formula & space group & theory & mean interband ε2 from 800 to 2500 nm \\
\hline
ScMg$_2$CBi & P4/mmm & r2SCAN & 9.0 \\
Fe$_3$MnZr$_2$ & P6$_3$/mmc & r2SCAN & 43 \\
Zr$_5$GeSb$_2$ & I4/mcm & r2SCAN & 36 \\
AgY$_4$Te$_2$Se & P2/m & r2SCAN+rVV10 & 23 \\